First-principles data

We ran r2SCAN on Hf₂WIn [P4/mmm] and found that its volume of the unit cell (Z = 1) is 79.84 Å³ and its volume per atom is 19.96 Å³.

We ran r2SCAN on BaCu2As4 [I4/mmm] and found that its volume of the unit cell is 316.4 Å³, its number of formula units Z is 2 and its volume per atom is 22.60 Å³.

We ran r2SCAN+rVV10 on Si₂S₃ [Pnma] and found that its volume of the unit cell (20 atoms) is 392.2 Å³ and its volume per atom is 19.61 Å³.

When Ni₃Ag₂Al [C2/m] is calculated with PET-OMat-S (machine-learned potential) (remark: doubtful), the volume of the unit cell (12 atoms) is 161.3 Å³.